{"compound": "Ti2Sn3O10", "space_group": "P-421m", "method": "G₀W₀@r²SCAN", "computed excess of the least direct gap over the band gap by G0W0, before the exciton [eV]": 0.00}
{"compound": "RuPtAl2", "space_group": "Fm-3m", "method": "r²SCAN", "permittivity at 633 nm (ε1)": 1.0, "permittivity at 633 nm (ε2)": 15}
{"compound": "zinc-blende GaAs", "space_group": "F-43m", "system": "Be on Ga's site, in the growth that favours it most", "method": "r²SCAN with HSE06 band edges", "formation energy with Fermi level at valence band top (charge 0) [eV]": 0.44, "formation energy with Fermi level at valence band top (charge -1) [eV]": 0.47}
{"compound": "amorphous germanium aluminum lanthanum oxide (Al/(Ge+Al+La) = 0.1, La/(Ge+Al+La) = 0.05)", "method": "r²SCAN+rVV10", "remark": "a learned potential made the glass", "mean Born charge (Al) [e]": 2.83, "mean Born charge (Ge) [e]": 3.34, "mean Born charge (La) [e]": 4.02, "mean Born charge (O) [e]": -1.72}